{"formula": "Tm5H4F11", "sg": "P-3m1, no. 164", "xc": "HSE06", "remark": "4f levels left out", "computed band gap [eV]": 5.62}
{"formula": "CaY7B16", "sg": "P6/mmm, no. 191", "xc": "r²SCAN", "computed band gap [eV]": 0.00}
{"formula": "Sm2TiO5", "sg": "Pnma", "xc": "r²SCAN", "remark": "4f levels left out", "computed band gap [eV]": 3.88, "experiment": "Sm2TiO5 (Pnma): optical gap = 4.7 eV (film, 298 K, oxidised Sm/TiO2 bilayer on quartz, Tauc plot)"}
{"formula": "LiBaMnO3", "sg": "Cmcm, no. 63", "xc": "r2SCAN+U", "computed band gap [eV]": 1.74}
{"formula": "Sr9Cd4Bi9", "sg": "Pbam, no. 55", "case": "+2% biaxial strain in the (010) plane", "xc": "r2SCAN+D3(BJ)", "computed band gap [eV]": 0.00}
{"formula": "Cs3CeNp3S8", "sg": "R-3m, no. 166", "xc": "HSE06", "computed band gap [eV]": 0.00}
{"formula": "InGa2P2As", "sg": "Imm2, no. 44", "xc": "LDA", "computed band gap [eV]": 0.73}
{"formula": "Cs2LiAu3F12", "sg": "R-3, no. 148", "xc": "r²SCAN", "computed band gap [eV]": 2.95}
{"formula": "GaAlBiSb", "sg": "Cc", "case": "+4.5% shear strain between [001] and [010]", "xc": "r2SCAN+SOC", "computed band gap [eV]": 0.00}
{"formula": "GaAlGe", "sg": "Pnma, no. 62", "xc": "HSE06", "computed band gap [eV]": 0.00}
{"formula": "Cd2Sn2As3Sb", "sg": "C2, no. 5", "xc": "HSE06", "computed band gap [eV]": 0.18}
{"formula": "CrMoB", "sg": "P4/mbm, no. 127", "case": "1 + 1 superlattice", "xc": "r2SCAN+rVV10", "computed band gap [eV]": 0.00}